Simulation summary

With HSE06, we obtain for O vacancy in amorphous ZnSnO3 (remark: this method failed its lab check; a learned potential made the glass) a CTL standard deviation across sites, (+1/0), relative to E_VBM of 0.15 eV and a CTL standard deviation across sites, (+2/0), relative to E_VBM of 0.31 eV.